First-principles data

C3 Hf1 N3 Ti5 (P4mm, tetragonal) by HSE06 hybrid DFT -> unit cell volume 121.2 Å³, number of formula units Z 1, volume per atom 10.10 Å³